Q: What does DFT-HSE06 give for the N_S defect in S1 Se3 Sr4 (R-3m)?
A: The acceptor ionization energy (0/1-) is 1.54 eV and the E_CBM - E(0/1-) is 1.55 eV.